Simulation summary

Li9Mg2CoO3 (lithium magnesium cobalt oxide) in P-3m1, trigonal was studied in r2SCAN, where its cell volume V equals 194.7 Å³ and its number of formula units Z equals 1.
Co2RuSi2 (cobalt ruthenium silicide) in I4/mmm, tetragonal was studied in mBEEF, where its cell volume V (10 atoms) equals 118.1 Å³.
Within rVV10, C3H6CrN2O6 in P21/m, monoclinic is found to have a cell volume V of 366.9 Å³, a number of atoms in the cell of 36 and a volume per atom of 10.19 Å³.
Within MACE-MPA-0 (machine-learned potential), HfGe2TiO8 in C222, orthorhombic is found to have a cell volume V of 287.8 Å³ and a number of formula units Z of 2.
TiVS3Se in Cm, monoclinic was studied in rVV10, where its cell volume V (Z = 2) equals 234.3 Å³ and its volume per atom equals 19.53 Å³.
Mg3Hg3Se4Te2 in P3m1, trigonal was studied in PET-OMAD-S+D3(BJ) (machine-learned potential), where its cell volume V (Z = 1) equals 342.0 Å³ and its volume per atom equals 28.50 Å³.
CuGa5Se8 (copper gallium selenide) in P-42m, tetragonal was studied in LDA, where its cell volume V (14 atoms) equals 318.0 Å³.
Within r2SCAN, La2CuSn4 intermetallic in Pm, monoclinic is found to have a cell volume V of 188.2 Å³ and a number of atoms in the cell of 7.
TiN (titanium nitride) was studied in r2SCAN, where its cell volume V equals 76.21 Å³, its number of atoms in the cell equals 8 and its volume per atom equals 9.527 Å³.
Within r2SCAN+U+rVV10, K2LiFeCl6 in P21/c is found to have a cell volume V of 467.8 Å³ and a number of formula units Z of 2.
Sc2GaN3 (scandium gallium nitride) in Immm, orthorhombic was studied in PET-OMAD-S+D3(BJ) (machine-learned potential), where its cell volume V equals 124.5 Å³ and its number of formula units Z equals 2.
K2LiP (potassium lithium phosphide) in R3m, rhombohedral was studied in r2SCAN (remark: doubtful: two programs disagree under PBEsol), where its cell volume V (hexagonal axes) equals 336.1 Å³, its number of atoms in the cell equals 12 and its volume per atom equals 28.01 Å³.